Computed values

compound & symmetry & method & remark & total magnetic moment [μB/formula unit] \\
\hline
Re2AlSi2 & I4/mmm & DFT (PBE) & - & 0.00 \\
Ti4O5 & I4/m & DFT (r2SCAN) & - & 0.00 \\
ZnMn2O4 & Imma & DFT-LDA & - & 2.00 \\
NaMn2PbF9 & C2/c & PBE+U & another spin order may be lower & 8.00 \\